Calculated properties

[r2SCAN+rVV10] ReZnO3F3 (Pmn2_1): unit cell volume (16 atoms) = 230.1 Å³
[r2SCAN+D3(BJ)] B2Br3I3 (Pm): unit cell volume = 284.1 Å³, number of atoms in the cell = 8, volume per atom = 35.51 Å³
[GGA-PBEsol] cinnabar cadmium telluride (P3_121): unit cell volume (6 atoms) = 181.8 Å³, volume per atom = 30.30 Å³
[r²SCAN] Ti5B6 (Cmmm): unit cell volume (22 atoms) = 220.2 Å³